{"formula": "orthorhombic Sn₃Ge", "sg": "No. 31", "case": "temperature: 300, bands: hse06, doping: 18", "xc": "Boltzmann transport at a constant relaxation time (r2SCAN's bands fitted to HSE06's, with spin-orbit coupling)", "thermopower at 300 K for electron doping of 10¹⁸ cm⁻³ within the constant scattering time approximation [μV K⁻¹]": -155, "n-type conductivity effective mass (10¹⁸ cm⁻³, 300 K) [mₑ]": 0.11, "N_v*K* at 300 K and an electron density of 10¹⁸/cm³": 9.4, "peak thermoelectric power factor (PF) for electrons at 300 K with a constant relaxation time of 10 fs [μW/(cm K²)]": 14.1, "peak thermoelectric power factor (PF) for electrons along the most favorable axis at 300 K with a constant relaxation time of 10 fs [μW/(cm K²)]": 14.4, "n-type power factor anisotropy at 300 K (best-axis peak over worst-axis value at the same doping)": 1.0}